DFT results

crystal & functional & remark & result \\
\hline
ScPt$_3$ (100) (Pm-3m)/InGaSb$_2$ (001) (P-4m2) [zincblende (100)] stack & r2SCAN+rVV10 & this method failed a lab check: work of separation & work of separation 2.90 J/m² \\
Ca$_2$SiO$_4$ (100) (Pnma)/RbBr (110) (Fm-3m) stack & r2SCAN+rVV10 & - & work of separation 1.15 J/m²; d$_{min}$ (film–substrate) 2.86 angstrom; interface dipole -0.491 eV \\
P21/m Zn3Mo2O9(001) on I-42d CuInSe2(101) & r2SCAN+rVV10 & - & work of separation 0.489 J/m²; d$_{min}$ (film–substrate) 2.17 angstrom; interface dipole -0.108 eV \\
GeSb$_2$Te$_4$ (0001) (R-3m)/BaMg$_2$Bi$_2$ (0001) (P-3m1) stack & r2SCAN+rVV10 & - & work of separation 0.43 J/m²; d$_{min}$ (film–substrate) 3.01 angstrom \\